Formula  Space group  Functional  Vibrational contribution to the entropy at 50 K [J/(mol K)]  Vibrational contribution to the entropy at 100 K [J/(mol K)]  Vibrational contribution to the entropy at 200 K [J/(mol K)]  Vibrational contribution to the entropy at 298 K [J/(mol K)]  Vibrational contribution to the entropy at 600 K [J/(mol K)]  Vibrational contribution to the entropy at 1000 K [J/(mol K)]
Na2ZnBr4  No. 62  r2SCAN+rVV10  58.8  135.1  238.7  305.2  424.9  513.8
CuHPO4  R-3  r2SCAN  7.0  26.6  68.6  105.7  192.5  269.5
Ag3(AsO4)2  No. 14  r2SCAN  36  101  217  308  503  660
SrTe3O8  No. 84  r2SCAN  22  68  164  247  428  574
Cs2VO(P2O7)  No. 62  r2SCAN+U  58  127  233  316  495  646
AgAlGeTe4  No. 82  r2SCAN+rVV10  57.4  128.8  228.2  293.3  412.3  500.5
yttrium borate (YBO3)  No. 63  r2SCAN  2.5  13.0  41.5  68.5  134.0  192.0
MgGaVO4  P4122  r2SCAN+U  2.8  16.1  59.5  103.6  205.8  289.8
LiZn(CO3)(OH)  No. 31  r2SCAN  11.2  36.0  85.6  128.0  226.4  313.6
Cu2NiO3  No. 59  r2SCAN+U  6.6  28.8  80.4  124.8  217.8  291.6
α-chromium(III) phosphate (CrPO4)  -  r2SCAN+U  2.4  13.2  45.6  78.0  156.6  225.6
double perovskite Ba2MgMoO6  -  r2SCAN  15  56  144  216  370  492
SrCuTeO6  No. 149  r2SCAN  13.5  46.8  116.1  176.4  310.5  419.4
5H-CaAlSi  No. 187  r2SCAN  6.3  24.6  59.1  84.6  133.5  171.3
SmBi2O4I  No. 123  r2SCAN  32.8  86.4  172.8  237.6  366.4  466.4
saltonseaite (K3NaMnCl6)  R-3c  r2SCAN+U+rVV10  48  153  310  414  601  740